KMn(SO4)2 (space group P-1); r2SCAN+U; unit cell volume: 164.0 Å³; number of formula units Z: 1
Ti6RuRh (space group Pm-3); r2SCAN; conventional cell volume (8 atoms): 125.8 Å³
MnCa3N3 (space group P6_3/m, #176); r2SCAN; unit cell volume: 222.3 Å³; number of formula units Z: 2
full-Heusler AlAu2Sc; SCAN; unit cell volume: 273.2 Å³; number of formula units Z: 4; volume per atom: 17.08 Å³